Computed values

Task: estimate the HSE06 hybrid DFT result for a nearest-neighbor Ga_Si–O_C pair in 4H-silicon carbide [P6_3mc, no. 186].
Answer: binding energy (positive if they attract) (Ga_Si(-1) + O_C(+2) → Ga_Si–O_C(+1)) 1.85 eV, binding energy (positive if they attract) (Ga_Si(-1) + O_C(+1) → Ga_Si–O_C(0)) 1.19 eV and binding energy (positive if they attract) (Ga_Si(-1) + O_C(0) → Ga_Si–O_C(-1)) 0.58 eV

Task: estimate the HSE06 hybrid DFT result for a nearest-neighbor Na_Zn–V_Zn pair in wurtzite zinc oxide [P6_3mc, no. 186] (remark: a level of Na_Zn may be missing).
Answer: binding energy (positive if they attract) (Na_Zn(-1) + v_Zn(-1) → Na_Zn–v_Zn(-2)) -0.03 eV and binding energy (positive if they attract) (Na_Zn(-1) + v_Zn(-2) → Na_Zn–v_Zn(-3)) -0.77 eV

Task: estimate the HSE06 hybrid DFT result for F on O's site next to interstitial F in monoclinic ZrO2 [P21/c] (remark: F_O–F_i(+2) can rearrange into a lower defect; F_O–F_i can rearrange into a lower defect; F_i(+1) can rearrange into a lower defect; F_i can rearrange into a lower defect).
Answer: binding energy (positive if they attract) (F_O(+1) + F_i(+1) → F_O–F_i(+2)) -0.04 eV

Q: What does HSE06 hybrid DFT give for a nearest-neighbor C_O–Cu_i pair in monoclinic hafnium oxide [P2_1/c, no. 14] (remark: a level of C_O–Cu_i may be missing)?
A: The binding energy (positive if they attract) (C_O(-1) + Cu_i(+1) → C_O–Cu_i(0)) is 1.72 eV and the binding energy (positive if they attract) (C_O(-2) + Cu_i(+1) → C_O–Cu_i(-1)) is 1.80 eV.

Q: What does PBE0 give for a nearest-neighbor V_O–V_Zn pair in IGZO [P2/m, no. 10] (ordered alloy structure)?
A: The binding energy (positive if they attract) (v_O(+2) + v_Zn(-2) → v_O–v_Zn(0)) is 1.98 eV.

Q: What does HSE06 hybrid DFT give for a nearest-neighbor Fe_Ga–O_N pair in alpha-gallium nitride?
A: The binding energy (positive if they attract) (Fe_Ga(0) + O_N(+1) → Fe_Ga–O_N(+1)) is 0.09 eV and the binding energy (positive if they attract) (Fe_Ga(-1) + O_N(+1) → Fe_Ga–O_N(0)) is 0.91 eV.

Task: estimate the r2SCAN meta-GGA result for a nearest-neighbor H_i–H_i pair in tetragonal germanium dioxide.
Answer: binding energy (positive if they attract) (H_i(+1) + H_i(+1) → H_i–H_i(+2)) -0.26 eV

Task: estimate the HSE06 hybrid DFT result for a nearest-neighbor Cl_O–Ge_Al pair in sapphire (alumina).
Answer: binding energy (positive if they attract) (Fermi level at the valence band's top) -0.59 eV, binding energy (positive if they attract) (Fermi level at mid-gap) -0.59 eV and binding energy (positive if they attract) (between neutral defects) 4.03 eV

Task: estimate the HSE06 hybrid DFT result for a nearest-neighbor Ga_Al–N_i pair in wurtzite aluminum nitride.
Answer: binding energy (positive if they attract) (Ga_Al(0) + N_i(+3) → Ga_Al–N_i(+3)) 0.29 eV, binding energy (positive if they attract) (Ga_Al(0) + N_i(+2) → Ga_Al–N_i(+2)) 0.18 eV, binding energy (positive if they attract) (Ga_Al(0) + N_i(+1) → Ga_Al–N_i(+1)) -0.01 eV, binding energy (positive if they attract) (Ga_Al(0) + N_i(0) → Ga_Al–N_i(0)) -0.08 eV, binding energy (positive if they attract) (Ga_Al(0) + N_i(-1) → Ga_Al–N_i(-1)) -0.06 eV and binding energy (positive if they attract) (Ga_Al(0) + N_i(-3) → Ga_Al–N_i(-3)) 0.01 eV

Task: estimate the PBE0 result for a nearest-neighbor Mg_Hf–Mg_Hf pair in HZO [Pc, no. 7] (ordered alloy structure) (remark: Mg_Hf–Mg_Hf(-4) can rearrange into a lower defect; Mg_Hf–Mg_Hf(-4) may not be converged).
Answer: binding energy (positive if they attract) (Mg_Hf(-2) + Mg_Hf(-2) → Mg_Hf–Mg_Hf(-4)) -0.57 eV

Task: estimate the r2SCAN meta-GGA result for Be on B's site next to Be on B's site in h-BN [P63/mmc].
Answer: binding energy (positive if they attract) (Be_B(0) + Be_B(0) → Be_B–Be_B(0)) 0.35 eV, binding energy (positive if they attract) (Be_B(-1) + Be_B(0) → Be_B–Be_B(-1)) 0.19 eV and binding energy (positive if they attract) (Be_B(-1) + Be_B(-1) → Be_B–Be_B(-2)) -1.24 eV

Task: estimate the PBE0 result for a nearest-neighbor Si_In–V_In pair in c-indium oxide (remark: the host may rearrange around Si_In–v_In(+3); v_In(+2) can rearrange into a lower defect; the host may rearrange around v_In(+2)).
Answer: binding energy (positive if they attract) (Si_In(+1) + v_In(+2) → Si_In–v_In(+3)) 0.83 eV